Computed values

121Sb Mössbauer spectroscopy of ScCo₂Sb (Fm3̄m) was studied in DFT (r2SCAN), where its isomer shift against InSb (Sb) equals 3.86 mm/s and its quadrupole coupling (Sb) equals 0.00 mm/s. Within r2SCAN with hybrid band edges, the a-La₀.₆Si₀.₄O₁.₄₆N₀.₁₆/4H-SiC insulator-semiconductor interface (remark: a learned potential made the glass) is found to have a hole barrier of 0.919 eV. Within MS-PBEl, MgGe₂I₆ (C2/m) (remark: doubtful: it includes the strain energy of another functional's geometry) is found to have a formation energy of -0.57 eV/atom. FeNi4Pt (Cmmm) was studied in DFT (r2SCAN) (remark: metallic, and in good metals electrons carry most of the heat), where its bulk over shear modulus equals 2.18, its longitudinal sound speed equals 5.50 km/s, its transverse sound speed equals 2.94 km/s, its mean sound speed equals 3.28 km/s, its Debye temperature equals 430 K and its minimum lattice thermal conductivity equals 1.2 W/(m K). MgCdSn2As4 (I-4) (temperature: 300, mass of: Mg, mass: 9.0) was studied in Boltzmann equation in r2SCAN, with Mg's mass set to 9, where its share of the lattice thermal conductivity that is tunnelling between modes at 300 K by the Boltzmann equation in r2SCAN, with one element's mass changed equals 0.65 %, its share of the heat-carrying phonons' scattering that is by four-phonon collisions at 300 K by the Boltzmann equation in r2SCAN, with one element's mass changed equals 13.1 %, its free path beyond which half of the heat is carried at 300 K by the Boltzmann equation in r2SCAN, with one element's mass changed equals 246.0 nm, its lattice thermal conductivity along a at 300 K by the Boltzmann equation in r2SCAN, with one element's mass changed equals 8.68 W/(m K), its lattice thermal conductivity along b at 300 K by the Boltzmann equation in r2SCAN, with one element's mass changed equals 8.68 W/(m K) and its lattice thermal conductivity along c at 300 K by the Boltzmann equation in r2SCAN, with one element's mass changed equals 8.35 W/(m K). HfSnF₆ (Fm3̄m) was studied in DFT (r2SCAN), where its mean electron effective mass equals 0.90 m_e. Within Boltzmann equation in PET-MAD, on a structure that the potential relaxed and DFT didn't, BeSnAsP (Cc) (temperature: 300) is found to have a share of the lattice thermal conductivity that is tunnelling between modes at 300 K by the Boltzmann equation in a learned potential of 0.00 %, a share of the heat-carrying phonons' scattering that is by four-phonon collisions at 300 K by the Boltzmann equation in a learned potential of 6.0 %, a free path beyond which half of the heat is carried at 300 K by the Boltzmann equation in a learned potential of 475.8 nm, a lattice thermal conductivity along a at 300 K by the Boltzmann equation in a learned potential of 27.17 W/(m K), a lattice thermal conductivity along b at 300 K by the Boltzmann equation in a learned potential of 28.86 W/(m K) and a lattice thermal conductivity along c at 300 K by the Boltzmann equation in a learned potential of 30.32 W/(m K). Within hybrid DFT (HSE06), Bi₁₂CoO₂₀ sillenite is found to have an electronic permittivity of 5.73, a refractive index of 2.39, a birefringence of 0.000, a reflectance below the gap of 0.169 and an electronic polarisability of 77.3 Å³ per formula unit.